DFT results

GGA-PBEsol run on InAlGaN2Sb [Cm], 1 + 1 superlattice finished: mean nearest-neighbour (NN) distance of gallium for a coordination number of 3 = 1.920 Å, mean nearest-neighbour (NN) distance of aluminum for a coordination number of 3 = 1.866 Å